crystal & symmetry & method & remark & result \\
\hline
tetragonal BiSbTh & I4/mmm & r2SCAN & - & conventional cell volume (Z = 8) 749.8 Å³; volume per atom 31.24 Å³ \\
trigonal In$_{3}$SbTe$_{2}$ & P-3m1 & r2SCAN+rVV10 & - & unit-cell volume 173.5 Å³; number of formula units Z 1 \\
cubic AsMn$_{2}$V & Fm-3m & PBE & - & conventional cell volume (16 atoms) 187.5 Å³ \\
trigonal In$_{3}$Pt$_{4}$Y$_{2}$ & P-3m1 & PBEsol & doubtful: it relaxed to a cell whose proportions differ from the given one's by over 8% & unit cell volume 175.4 Å³; number of formula units Z 1 \\
orthorhombic Li$_{2}$O$_{3}$Zr & Cmmm & SevenNet-0+D3(BJ) (machine-learned potential) & - & cell volume (Z = 2) 129.9 Å³ \\
rhombohedral Ac$_{3}$SbTe$_{3}$ & R3c & r2SCAN+rVV10 & - & volume of the conventional unit cell (hexagonal axes, 42 atoms) 1488 Å³; volume per atom 35.44 Å³ \\
Bi2SbSe3 & P-3m1 & PET-OMat-S (machine-learned potential) & - & volume of the conventional unit cell 165.4 Å³; number of atoms in the cell 6 \\
hexagonal As$_{2}$Ga$_{3}$P & P6$_{3}$mc & PBEsol & - & unit-cell volume (Z = 2) 261.2 Å³ \\
orthorhombic Cu$_{3}$MoNi$_{3}$Ru & Aem2 & PBEsol & - & unit cell volume (32 atoms) 378.7 Å³ \\
orthorhombic Bi$_{3}$Pd$_{2}$Sr$_{3}$ & Cmcm & r2SCAN & - & unit cell volume (32 atoms) 929.6 Å³ \\
monoclinic LiO$_{2}$Rb & C2/m & r2SCAN & - & conventional cell volume 226.4 Å³; number of formula units Z 4 \\
monoclinic I$_{6}$PuY & C2 & r2SCAN+rVV10 & - & volume of the conventional unit cell (Z = 2) 698.9 Å³ \\